First-principles data

Crystal & Space group & Functional & Unit cell volume [Å³] & Number of atoms in the cell & Volume per atom [Å³] \\
\hline
MoSSe & P-3m1 & PBE+D3(BJ) & 110.7 & 6 & 18.45 \\